DFT results

| Formula | Symmetry | Theory | Result |
|---|---|---|---|
| monoclinic Ca2YHfAs4 | P2/m | r²SCAN | ρ × λ (worst axis) 49.8 ×10⁻¹⁶ Ω m² |
| tetragonal Ba2PtIn7 | P-4m2 | r²SCAN | ρ × λ (worst axis) 42.8 ×10⁻¹⁶ Ω m² |
| monoclinic ScFeC | C2/m | r²SCAN | ρ × λ (worst axis) 46.6 ×10⁻¹⁶ Ω m² |
| orthorhombic NiAu5 | Cmmm | r²SCAN | ρ × λ (worst axis) 14.6 ×10⁻¹⁶ Ω m² |
| tetragonal V5Ge3 | I4/mcm | r²SCAN | ρ × λ (worst axis) 101 ×10⁻¹⁶ Ω m² |
| tetragonal Zr3Pd2 | P4/mbm | r²SCAN | ρ × λ (worst axis) 24.1 ×10⁻¹⁶ Ω m² |
| monoclinic La2YSb3 | C2/m | r²SCAN+rVV10 | ρ × λ (worst axis) 134 ×10⁻¹⁶ Ω m² |
| rhombohedral Tl4AgPu3S8 | R-3m | r²SCAN+rVV10 | ρ × λ (worst axis) 158 ×10⁻¹⁶ Ω m²; transport spin polarization 100 % |
| orthorhombic ZrAgInGa | Pmmm | r²SCAN | ρ × λ (worst axis) 25.5 ×10⁻¹⁶ Ω m² |
| tetragonal Sc2NiIr3Si4 | P-4m2 | r²SCAN | ρ × λ (worst axis) 43.9 ×10⁻¹⁶ Ω m² |
| orthorhombic Sr2PtCuIn4 | Amm2 | r²SCAN | ρ × λ (worst axis) 23.1 ×10⁻¹⁶ Ω m² |
| orthorhombic Ca4NiGa3 | Pmm2 | r²SCAN | ρ × λ (worst axis) 60.3 ×10⁻¹⁶ Ω m² |
| tetragonal SrCa2Zn | P4mm | r²SCAN | ρ × λ (worst axis) 17.9 ×10⁻¹⁶ Ω m² |
| tetragonal Ni4Zn5 | I4/mmm | r²SCAN | ρ × λ (worst axis) 12.4 ×10⁻¹⁶ Ω m² |
| ScWB4 | P6/mmm | r²SCAN | ρ × λ (worst axis) 12.0 ×10⁻¹⁶ Ω m² |
| triclinic Fe2Co13 | P-1 | r²SCAN | ρ × λ (worst axis) 8.52 ×10⁻¹⁶ Ω m²; transport spin polarization 68 % |
| tetragonal TiNiIn5 | P4/mmm | r²SCAN | ρ × λ (worst axis) 45.9 ×10⁻¹⁶ Ω m² |
| orthorhombic Am4Pd3Au | Pmm2 | r²SCAN | ρ × λ (worst axis) 26.0 ×10⁻¹⁶ Ω m²; transport spin polarization -28 % |
| orthorhombic Zr6PtZn5 | Immm | r²SCAN | ρ × λ (worst axis) 33.0 ×10⁻¹⁶ Ω m²; transport spin polarization 8 % |
| monoclinic Sr3Au2Al4 | C2/m | r²SCAN | ρ × λ (worst axis) 25.8 ×10⁻¹⁶ Ω m² |
| rhombohedral NbMn3 | R-3m | r²SCAN | ρ × λ (worst axis) 43.7 ×10⁻¹⁶ Ω m² |
| tetragonal Pd3Al2 | I4/mmm | r²SCAN | ρ × λ (worst axis) 15.7 ×10⁻¹⁶ Ω m² |
| Y6Au5Ga | Immm | r²SCAN | ρ × λ (worst axis) 17.9 ×10⁻¹⁶ Ω m² |
| tetragonal HfNb2Al2 | P4/mbm | r²SCAN | ρ × λ (worst axis) 33.8 ×10⁻¹⁶ Ω m² |